{"formula": "Y2Ni2Se", "sg": "R-3m", "xc": "DFT (r2SCAN)", "hull distance [meV/atom]": 0.0, "cohesive energy [eV atom⁻¹]": 5.08, "density of states at the Fermi level [per eV per atom]": 0.57, "γ_bare [mJ/(mol K²)]": 6.65, "crystallographic density Dx [g/cm^3]": 6.13}
{"formula": "Ti2NbC3", "sg": "Pnma", "xc": "DFT (r2SCAN)", "hull distance [meV/atom]": 0.0, "cohesive energy [eV atom⁻¹]": 7.34, "density of states at the Fermi level [per eV per atom]": 0.25, "γ_bare [mJ/(mol K²)]": 3.54, "crystallographic density Dx [g/cm^3]": 5.90}
{"formula": "Ag6Au5Sn", "sg": "Immm", "xc": "DFT (r2SCAN)", "hull distance [meV/atom]": 26, "cohesive energy [eV atom⁻¹]": 3.19, "density of states at the Fermi level [per eV per atom]": 0.26, "γ_bare [mJ/(mol K²)]": 7.4, "crystallographic density Dx [g/cm^3]": 13.57, "SOC-corrected formation energy [eV atom⁻¹]": -0.051}
{"formula": "SrCuBiAs", "sg": "P4/nmm", "xc": "r²SCAN+rVV10", "hull distance [meV/atom]": 94, "cohesive energy [eV atom⁻¹]": 3.54, "density of states at the Fermi level [per eV per atom]": 0.50, "γ_bare [mJ/(mol K²)]": 4.68, "crystallographic density Dx [g/cm^3]": 7.26, "SOC-corrected formation energy [eV atom⁻¹]": -0.623}